According to r2SCAN meta-GGA, Sc₄Co₂Pd (R3̄m, No. 166) has a number of 3d electrons per scandium atom in filled states of 1.9, a normalized first moment of the occupied Sc 3d projected density of states about EF of -1.61 eV, a number of 3d electrons per cobalt atom in filled states of 8.0, a normalized first moment of the occupied Co 3d projected density of states about EF of -1.58 eV, a number of 4d electrons per palladium atom in filled states of 9.2 and a normalized first moment of the occupied Pd 4d projected density of states about EF of -3.93 eV.